First-principles data

With a learned potential, on slabs that it relaxed and DFT didn't, we obtain for K₂SO₄ [Pnma] a mean surface energy γ of the equilibrium morphology (slabs relaxed by ML force field, not by DFT) of 0.41 J/m^2, a fractional contribution of the dominant facet family to the Wulff surface area, using MLFF-relaxed rather than DFT-relaxed slabs of 24 %, a flatness of the equilibrium crystal shape from slabs relaxed with a machine-learning potential rather than DFT of 1.1, an elongation of the equilibrium crystal shape from slabs relaxed with a machine-learned potential rather than DFT of 1.01 and a sphericity Ψ of the Wulff construction from slabs optimized with a machine-learned interatomic potential and not with DFT of 0.958.
Calculations on Ta5WSb2 [P4/mmm] (face: (0 0 1)) with a learned potential, on slabs that it relaxed and DFT didn't yield a mean surface energy γ of the equilibrium morphology (slabs relaxed by ML force field, not by DFT) of 1.58 J/m^2, a fractional contribution of the dominant facet family to the Wulff surface area, using MLFF-relaxed rather than DFT-relaxed slabs of 49 %, a flatness of the equilibrium crystal shape from slabs relaxed with a machine-learning potential rather than DFT of 1.42, an elongation of the equilibrium crystal shape from slabs relaxed with a machine-learned potential rather than DFT of 1, a sphericity Ψ of the Wulff construction from slabs optimized with a machine-learned interatomic potential and not with DFT of 0.85 and a Wulff area fraction of {001} from slabs relaxed with a machine-learned potential and not with DFT of 37 %.